Calculated properties

We ran r2SCANh on triclinic TiV2O4 (P-1) and found that its theoretical direct band gap is 1.27 eV, its theoretical density is 4.88 g cm⁻³ and its energy above the convex hull of competing phases is 62 meV atom⁻¹. When trigonal RbPbP (P3m1) is calculated with HSE06, the theoretical direct band gap is 0.99 eV, the theoretical E_g (with SOC) is 0.75 eV and the theoretical minimum vertical band gap in the presence of SOC is 0.80 eV. When tetragonal nickel(II) niobate (P4_2/n) is calculated with r2SCAN+U, the theoretical direct band gap is 3.04 eV. Experimentally, NiNb2O6 (columbite-type orthorhombic, Pbcn) has a band gap of 2.2 eV. When monoclinic KCu4MgV3O13 (P2_1/m) is calculated with HSE06, the theoretical direct band gap is 3.30 eV.